Calculated properties

crystal & symmetry & system & method & hybrid-DFT (HSE06) adsorption energy for *O [eV] & hybrid-DFT (HSE06) adsorption energy for *S [eV] & difference in adsorption energies (O minus S) at the HSE06 level [eV] \\
\hline
cubic AgBiSe$_2$ (silver bismuth selenide) & Fd$\bar{3}$m & (100)-oriented surface & the study of adsorption in HSE06 (starting from r2SCAN's structures) & 2.09 & 0.83 & 1.26 \\
AgHf$_{2}$N (0001) & P6$_{3}$/mmc & - & the study of adsorption in HSE06 (starting from r2SCAN's structures) & -3.24 & -3.59 & 0.351 \\
HgGa4Sb4Te & R3m & (11-20) surface & the study of adsorption in HSE06 (starting from r2SCAN's structures) & 0.89 & -0.19 & 1.08 \\